Crystal & Space group & Functional & me* (DOS) [m₀] & Conduction-band effective DOS at 300 K [cm⁻³] & Energy distance from the lowest conduction band to the next [eV] & Hole effective mass mh* [m₀] & Density-of-states mass md* for holes [m₀] & NV (300 K) [cm⁻³] \\
\hline
BaInPbH & P3m1, trigonal & r2SCAN+rVV10 & 0.049 & 2.7e+17 & 1.12 & 0.14 & 0.30 & 4e+18 \\
Nd₄Cu₂O₇ & C2/m, monoclinic & DFT (r2SCAN) & 0.50 & 8.7e+18 & 1.04 & 3.2 & 6.6 & 4.2e+20 \\
K₂UO₂(C₂O₄)(SO₄)·3H₂O & P1̄, triclinic & r2SCAN+U & 36 & 5.4e+21 & 0.00 & 14 & 8.5 & 6.2e+20 \\
K₂Ni₃Se₄ & Fddd, orthorhombic & DFT (r2SCAN) & 3.1 & 1.4e+20 & 0.10 & 1.5 & 3.6 & 1.7e+20 \\